First-principles data

We ran r2SCAN on ZnBe2S3 (Cmc21) and found that its volume per atom is 16 Å³/atom.
We ran r2SCAN+U on Mn2FeO6 (P1) and found that its volume per atom is 9 Å³/atom.